Al2MgTe2Se2 (space group C2)
functional: r2SCAN+rVV10
elastic constant (C11): 73.2 GPa
elastic constant (C12): 31.2 GPa
elastic constant (C13): 14.3 GPa
elastic constant (C22): 48.0 GPa
elastic constant (C23): 29.9 GPa
elastic constant (C33): 56.5 GPa